Simulation summary

NaGdTi2O6 (Pmn21); r2SCAN+U (remark: the magnetic order is undecided); magnetic moment 0.70 μB/atom
MnW₃(PO₄)₆ (#146); r2SCAN+U; gap slope with pressure -18.4 meV/GPa; theoretical gap slope with log volume 1.19 eV; theoretical least direct gap slope with log volume 1.14 eV; log moment slope with log volume 0.00; hydrostatic bulk modulus 64.7 GPa
CoPtZnAl (#216); r²SCAN; elastic constant (C11) 225 GPa; elastic constant (C12) 147 GPa; elastic constant (C44) 108 GPa
ordered CdSe₀.₅S₀.₅ (#115), free carriers (electrons); HSE06+SOC; Seebeck coefficient at 600 K (doping 1e+18 per cm³) -335 μV/K; Seebeck coefficient at 600 K (doping 1e+19 per cm³) -155 μV/K; Seebeck coefficient at 600 K (doping 1e+20 per cm³) -48 μV/K